First-principles data

Crystal, Symmetry, Method, Remark, Result
F-43m BeTe(110) on Pnma Sb2Se3(100), -, r2SCAN+rVV10, -, work of separation 0.304 J/m²; shortest distance across 2.32 Å; interface dipole 0.770 eV
Rh8YP2, "C2/m, #12", r²SCAN, -, elastic constant (C11) 297 GPa; elastic constant (C12) 158 GPa; elastic constant (C13) 189 GPa; elastic constant (C22) 308 GPa; elastic constant (C23) 176 GPa; elastic constant (C33) 330 GPa
Al2LiTe3I, "Cm, #8", DD-r2SCANH with spin-orbit coupling, -, excess of the least direct gap over the band gap by DD-r2SCANH 0.07 eV
amorphous Al48Li35Si17 oxide, -, r2SCAN with HSE06's shift, a learned potential made the glass, computed Tauc gap 5.836 eV; refractive index at 633 nm 1.595
InZnZr, "Amm2, #38", r²SCAN, -, bulk modulus 98 GPa
NdPdAs, P63/mmc, HSE, -, undoped Seebeck coefficient with scattering by density of states (300 K) 114 μV/K; undoped Seebeck coefficient with scattering by density of states (600 K) 110 μV/K; undoped Seebeck coefficient with scattering by density of states (900 K) 86 μV/K
Sc8Sb3PTe4, "R-3m, #166", r²SCAN, -, interband ε2 (0.5 eV) 11; interband ε2 (0.75 eV) 9.0; interband ε2 (1 eV) 8.0; interband ε2 (1.25 eV) 10; interband ε2 (1.5 eV) 10; interband ε2 (2 eV) 9.5
WMg3N4, "I4/mmm, #139", r²SCAN, -, net moment 0.0 μB/atom